Au2CuIn in I-4m2 | DFT-r2SCAN | ε$_1$ at 633 nm: -15 | ε$_2$ at 633 nm: 14
Cs2BaUSe4 (cesium barium uranium selenide) in P2/m, No. 10 | r2SCAN+rVV10 | avg. Bader charge (Cs): 0.78 e | avg. Bader charge (Ba): 1.42 e | avg. Bader charge (U): 2.01 e | avg. Bader charge (Se): -1.25 e